[DFT-PBEsol] Lu2Ir2Be (Immm, No. 71): magnetic moment = 0.00 μB/formula unit
[DFT-r2SCAN] RbFeVSe3 (P21/m, No. 11): net magnetic moment = 1.95 μB per formula unit
[DFT-PBE] WVO4 (P2/c, No. 13) (remark: other calculations of this phase find no net moment): net magnetic moment = 3.00 μB per formula unit
[DFT-r2SCAN] Fe3InPb2 (Cmmm, No. 65) (remark: another spin order may be lower): magnetic moment = 7.69 μB per formula unit
[DFT-r2SCAN] BaSr2WO6 (F-43m): net magnetic moment = 0.00 μB/formula unit
[DFT-r2SCAN] Sr2CeF8 (I-42m, No. 121): magnetic moment = 0.00 μB per formula unit
[DFT-r2SCAN] Ga6Cr4Se15 (Cm): magnetic moment per formula unit = 12.0 μB
[DFT-PBEsol] Cs4CrSnBr12 (R-3m) (remark: another spin order may be lower): net moment per formula unit = 2.09 μB
[r2SCAN+rVV10] AgInI4 (I-4, No. 82): magnetic moment = 0.00 μB per formula unit
[PBE0] Na2CO2(C2O4) (P-1, No. 2): net moment per formula unit = 0.00 μB
[DFT-HSE06] Pb3BeO4 (P-3, No. 147): total magnetic moment = 0.00 μB per formula unit
[DFT-r2SCAN] Ba2CaNiPd (C2/m, No. 12): net moment per formula unit = 0.12 μB